{"formula": "Hg3CdS4", "sg": "Pmn2_1", "case": "interstitial H atom", "xc": "r2SCAN+rVV10 with HSE06 band edges", "transition level above valence band (+1/0) [eV]": 0.89, "transition level below conduction band (+1/0) [eV]": 0.00}
{"formula": "cubic Y2O3", "sg": "Ia-3", "case": "vacancy on the Y sublattice next to an interstitial H atom", "xc": "DFT-HSE06", "remark": "the host may rearrange around v_Y–H_i(+2); the host may rearrange around v_Y–H_i(+1)", "transition level above valence band (+2/+1) [eV]": 0.68, "transition level below conduction band (+2/+1) [eV]": 4.98}
{"formula": "wolframite-type InVO4", "sg": "P2/c", "case": "interstitial O", "xc": "DFT-HSE06", "remark": "further charges may be stable", "transition level above valence band (+3/+2) [eV]": 0.63, "transition level below conduction band (+3/+2) [eV]": 2.41, "transition level above valence band (+2/0) [eV]": 1.13, "transition level below conduction band (+2/0) [eV]": 1.90, "transition level above valence band (0/-2) [eV]": 2.54, "transition level below conduction band (0/-2) [eV]": 0.50}
{"formula": "Hf3O3N2", "sg": "Cm", "case": "Hf self-interstitial", "xc": "DFT-HSE06", "transition level above valence band (+4/+3) [eV]": 2.71, "transition level below conduction band (+4/+3) [eV]": 1.84, "transition level above valence band (+3/+2) [eV]": 2.93, "transition level below conduction band (+3/+2) [eV]": 1.62, "transition level above valence band (+2/+1) [eV]": 3.19, "transition level below conduction band (+2/+1) [eV]": 1.35}
{"formula": "Y3ScO6", "sg": "Cmc2_1", "case": "vacancy on the Y sublattice, at (0.2, 0.39, 0.05) on the 8b Wyckoff position", "xc": "DFT-HSE06", "transition level above valence band (-1/-3) [eV]": 1.97, "transition level below conduction band (-1/-3) [eV]": 3.42}
{"formula": "Sr2ZrO4", "sg": "Pbam", "case": "Nb atom occupying a Zr lattice site", "xc": "DD-RSH-CAM", "transition level above valence band (+1/0) [eV]": 4.52, "transition level below conduction band (+1/0) [eV]": 2.03, "transition level above valence band (0/-1) [eV]": 6.02}
{"formula": "Cu6Zn3As4S12", "sg": "R3", "case": "Co atom occupying a Zn lattice site", "xc": "DFT-HSE06", "transition level above valence band (0/-1) [eV]": 1.18, "transition level below conduction band (0/-1) [eV]": 0.46}
{"formula": "reidite (ZrSiO4)", "case": "vacancy on the O sublattice", "xc": "DD-RSH-CAM", "transition level above valence band (+2/0) [eV]": 4.77, "transition level below conduction band (+2/0) [eV]": 2.54, "transition level above valence band (0/-1) [eV]": 6.13, "transition level below conduction band (0/-1) [eV]": 1.18, "transition level above valence band (-1/-2) [eV]": 7.29, "transition level below conduction band (-1/-2) [eV]": 0.02}
{"formula": "Na14Mg2Te9", "sg": "P-3", "case": "vacancy on the Mg sublattice", "xc": "r2SCAN+rVV10 with HSE06 band edges", "remark": "further charges may be stable", "transition level above valence band (-1/-2) [eV]": 1.87, "transition level below conduction band (-1/-2) [eV]": 1.16}
{"formula": "zircon-type ScPO4", "case": "S atom occupying an O lattice site", "xc": "DFT-HSE06", "transition level above valence band (+4/+2) [eV]": 0.53, "transition level below conduction band (+4/+2) [eV]": 6.17, "transition level above valence band (+2/0) [eV]": 1.72, "transition level below conduction band (+2/0) [eV]": 4.97}
{"formula": "MgZnSe2", "sg": "P3m1", "case": "vacancy on the Se sublattice, 1a site at (0, 0, 0.62)", "xc": "r2SCAN+rVV10 with HSE06 band edges", "remark": "further charges may be stable", "transition level above valence band (+2/0) [eV]": 1.81, "transition level below conduction band (+2/0) [eV]": 0.97, "transition level above valence band (0/-2) [eV]": 2.69, "transition level below conduction band (0/-2) [eV]": 0.09}
{"formula": "MgO", "sg": "Fm-3m", "case": "vacancy on the Mg sublattice next to a vacancy on the Mg sublattice", "xc": "DFT-r2SCAN", "remark": "v_Mg–v_Mg(-4) may not be converged", "transition level above valence band (-3/-4) [eV]": 1.88}
{"formula": "2H-WSe2", "case": "N atom occupying a Se lattice site next to a Ta atom occupying a W lattice site", "xc": "DFT-HSE06", "transition level above valence band (0/-1) [eV]": 0.35, "transition level below conduction band (0/-1) [eV]": 1.09, "transition level above valence band (-1/-2) [eV]": 0.85, "transition level below conduction band (-1/-2) [eV]": 0.60}
{"formula": "Fe2TiSi", "sg": "Fm-3m", "case": "interstitial H", "xc": "r2SCAN with HSE06 band edges", "transition level above valence band (+1/0) [eV]": 1.92, "transition level below conduction band (+1/0) [eV]": 0.01}
{"formula": "HfZrO4", "sg": "Pc", "case": "Al on Zr's site next to Ta on Hf's site, an ordered alloy", "xc": "DFT-HSE06", "remark": "the host may rearrange around Al_Zr–Ta_Hf(+2)", "transition level above valence band (+2/+1) [eV]": 0.41, "transition level below conduction band (+2/+1) [eV]": 5.17}
{"formula": "anatase (TiO2)", "case": "Li atom occupying a Ti lattice site", "xc": "r2SCAN with HSE06 band edges", "transition level above valence band (+2/0) [eV]": 0.82, "transition level below conduction band (+2/0) [eV]": 2.82}
{"formula": "BiIn3S4", "sg": "Cc", "case": "Bi self-interstitial", "xc": "r2SCAN+rVV10 with HSE06 band edges", "remark": "further charges may be stable", "transition level above valence band (+3/+2) [eV]": 0.44, "transition level below conduction band (+3/+2) [eV]": 0.76, "transition level above valence band (+2/+1) [eV]": 0.52, "transition level below conduction band (+2/+1) [eV]": 0.68, "transition level above valence band (+1/0) [eV]": 1.19, "transition level below conduction band (+1/0) [eV]": 0.01}
{"formula": "Ti2Ni2GaSb", "sg": "I-42d", "case": "Se on Sb's site", "xc": "r2SCAN with HSE06 band edges", "remark": "further charges may be stable", "transition level above valence band (+1/0) [eV]": 0.70, "transition level below conduction band (+1/0) [eV]": 0.02}
{"formula": "CdZnSe2", "sg": "P-4m2", "case": "vacancy on the Se sublattice", "xc": "DD-RSH-CAM", "remark": "further charges may be stable", "transition level above valence band (+2/0) [eV]": 1.30, "transition level below conduction band (+2/0) [eV]": 1.08}
{"formula": "MgGa2SnAs4", "sg": "I-42m", "case": "Sn antisite on the Ga site", "xc": "DD-RSH-CAM", "transition level above valence band (+1/0) [eV]": 1.32, "transition level below conduction band (+1/0) [eV]": 0.00}
{"formula": "Al2S3", "sg": "I4_1/amd", "case": "S antisite on the Al site, 16h position, fractional coordinates 0, 0.02, 0.67", "xc": "r2SCAN with HSE06 band edges", "transition level above valence band (+1/0) [eV]": 0.98, "transition level below conduction band (+1/0) [eV]": 1.61, "transition level above valence band (0/-1) [eV]": 1.40, "transition level below conduction band (0/-1) [eV]": 1.19}
{"formula": "InGaZnO4", "sg": "P2/m", "case": "N atom occupying an O lattice site next to a N atom occupying an O lattice site, ordered alloy structure", "xc": "PBE0", "remark": "N_O–N_O(+3) may not be converged", "transition level above valence band (+3/+2) [eV]": 2.25}
{"formula": "Sr3Ga2O6", "sg": "I4/mmm", "case": "vacancy on the Sr sublattice, reduced coordinates (0, 0, 0.18), position 4e", "xc": "r2SCAN with HSE06 band edges", "remark": "further charges may be stable", "transition level above valence band (-1/-2) [eV]": 0.82, "transition level below conduction band (-1/-2) [eV]": 2.03}
{"formula": "Lu2Mo3O12", "sg": "Pbcn", "case": "Cl atom occupying an O lattice site, crystallographic site 8d, x/a = 0.17, y/b = 0.36, z/c = 0.21", "xc": "DFT-HSE06", "transition level above valence band (+1/0) [eV]": 3.90, "transition level below conduction band (+1/0) [eV]": 1.58}
{"formula": "dolomite CaMg(CO3)2", "sg": "R-3", "case": "Li on Ca's site", "xc": "DFT-HSE06", "remark": "further charges may be stable", "transition level above valence band (0/-1) [eV]": 0.91, "transition level below conduction band (0/-1) [eV]": 6.30}
{"formula": "Sc2TeO6", "sg": "P4_2/mnm", "case": "Mn atom occupying a Sc lattice site", "xc": "r2SCAN with HSE06 band edges", "transition level above valence band (0/-1) [eV]": 2.51, "transition level below conduction band (0/-1) [eV]": 1.84, "transition level above valence band (-1/-4) [eV]": 3.77, "transition level below conduction band (-1/-4) [eV]": 0.57}
{"formula": "BaTi2O5", "sg": "Pnma", "case": "O self-interstitial", "xc": "r2SCAN with HSE06 band edges", "transition level above valence band (+2/+1) [eV]": 0.85, "transition level below conduction band (+2/+1) [eV]": 3.69, "transition level above valence band (+1/0) [eV]": 1.12, "transition level below conduction band (+1/0) [eV]": 3.42, "transition level above valence band (0/-2) [eV]": 3.02, "transition level below conduction band (0/-2) [eV]": 1.51}
{"formula": "YAl7N8", "sg": "Cm", "case": "Si atom occupying an Al lattice site, at (0.25, 0.26, 0.51) on the 4b Wyckoff position", "xc": "DD-RSH-CAM", "remark": "further charges may be stable", "transition level above valence band (+1/0) [eV]": 5.18, "transition level below conduction band (+1/0) [eV]": 0.05}
{"formula": "ilmenite-type CuVO3", "sg": "R-3", "case": "Si atom occupying a vanadium lattice site", "xc": "r2SCAN with HSE06 band edges", "transition level above valence band (0/-1) [eV]": 0.10, "transition level below conduction band (0/-1) [eV]": 1.35}
{"formula": "TeO2", "sg": "C2/c", "case": "Sn on Te's site", "xc": "DD-RSH-CAM", "remark": "further charges may be stable", "transition level above valence band (0/-1) [eV]": 2.47, "transition level below conduction band (0/-1) [eV]": 2.22, "transition level above valence band (-1/-2) [eV]": 3.17, "transition level below conduction band (-1/-2) [eV]": 1.52}
{"formula": "O0.6Ga0.4 glass", "case": "interstitial N atom, averaged over sites", "xc": "DFT-HSE06", "remark": "this method failed its lab check; a learned potential made the glass; often metastable", "transition level above valence band (-1/-2) [eV]": 3.18, "transition level below conduction band (-1/-2) [eV]": 0.57}
{"formula": "La3BeAlS7", "sg": "P6_3", "case": "Ni atom occupying an Al lattice site", "xc": "r2SCAN with HSE06 band edges", "transition level above valence band (+1/0) [eV]": 0.37, "transition level below conduction band (+1/0) [eV]": 2.64, "transition level above valence band (0/-1) [eV]": 0.48, "transition level below conduction band (0/-1) [eV]": 2.52, "transition level above valence band (-1/-3) [eV]": 2.14, "transition level below conduction band (-1/-3) [eV]": 0.87}